Computed values

* AgPtO2 in P2/m, Cl on O's site, site 2n at 0.41 0.5 0.77: DD-RSH-CAM (remark: further charges may be stable) transition level above valence band (+1/-1) 1.84 eV, transition level below conduction band (+1/-1) 0.14 eV
* Dy2OS2 in Pnma, substitutional Sm on the Dy site (SmDy), 4c lattice site at (0.04, 0.25, 0.21) in reduced coordinates: r²SCAN with HSE06 band edges (remark: 4f levels left out) transition level above valence band (+1/0) 0.10 eV, transition level below conduction band (+1/0) 3.03 eV
* MgCN2 in P63/mmc, P on N's site: r²SCAN with HSE06 band edges (remark: further charges may be stable) transition level above valence band (+1/0) 1.11 eV, transition level below conduction band (+1/0) 3.86 eV
* hexagonal lanthana in P-3m1, substitutional N on the O site (NO): PBE0 (remark: the host may rearrange around N_O(+7); N_O(+7) may not be converged; the host may rearrange around N_O(+5); N_O(+5) may not be converged) transition level above valence band (+7/+5) 0.96 eV